With DFT-PBEsol, we obtain for cubic Li8SeO3 in No. 221 a cell volume V of 123.5 Å³ and a number of formula units Z of 1.

With DFT-PBEsol, we obtain for GePb5C2 in P3m1 a cell volume V of 201.3 Å³, a number of formula units Z of 1 and a volume per atom of 25.16 Å³.

Calculations on orthorhombic AlVO4 (aluminium orthovanadate) in No. 63 with DFT-r2SCAN yield a cell volume V (24 atoms) of 258.4 Å³.

Calculations on Rb3Mn2Cl7 in I4/mmm with r²SCAN+U+rVV10 yield a cell volume V (Z = 2) of 659.0 Å³.